Formula  Space group  Method  Optical index n  Double refraction
Cu$_{3}$O$_{19}$Ta$_{7}$  P6$_{3}$/m  r2SCAN+U, of the electrons alone, at long wavelengths  2.394  0.062